DFT results

formula, symmetry, case, method, remark, energy change ΔE on forming the pair from isolated defects [eV]
Bi3Sb9Se10Cl2Te6, P1, close pair, r²SCAN+D3(BJ), doubtful: the reference from which the result counts may be unsound, -0.163
Al2 Ca1 Hf5 N2, P1, pair in the close arrangement, PET-OMat-S (machine-learned potential), -, -0.085